Ac<sub>3</sub>GeS<sub>2</sub> (I4/mmm)
functional: r²SCAN
conventional cell volume (Z = 2): 370.0 Å³

EuAg5 (P6/mmm)
functional: r²SCAN
conventional cell volume (6 atoms): 127.2 Å³

As2S3 (P4132)
functional: r²SCAN
conventional cell volume: 872.0 Å³
number of atoms in the cell: 20

Ga5N3P2 (R3m)
functional: HISS
conventional cell volume (hexagonal axes, Z = 3): 430.4 Å³

ordered CsBaP<sub>0.5</sub>As<sub>0.5</sub> (P4mm)
functional: r²SCAN
conventional cell volume: 266.5 Å³
number of atoms in the cell: 6

LuSe2 (C2/m)
functional: PET-MAD-S 1.6 (machine-learned potential)
conventional cell volume (Z = 4): 318.7 Å³
volume per atom: 26.56 Å³

Sc3Ag2Zn3 (P-62m)
functional: HSE
conventional cell volume (8 atoms): 155.4 Å³

Sr2Pt2Al3 (C2/m)
functional: GGA-PBEsol
conventional cell volume (14 atoms): 303.9 Å³
volume per atom: 21.71 Å³

Bi2Te3-type indium(III) telluride
functional: HSE06+D3(BJ)
conventional cell volume (hexagonal axes, Z = 3): 433.9 Å³

Rb<sub>3</sub>TbI<sub>6</sub> (C2)
functional: r2SCAN+rVV10
conventional cell volume: 1021 Å³
number of formula units Z: 2

Mg<sub>2</sub>CoZn<sub>3</sub> (R-3m)
functional: HISS
conventional cell volume (hexagonal axes): 269.9 Å³
number of formula units Z: 3

cubic perovskite strontium metasilicate
functional: B3PW91
conventional cell volume: 49.15 Å³
number of formula units Z: 1
volume per atom: 9.830 Å³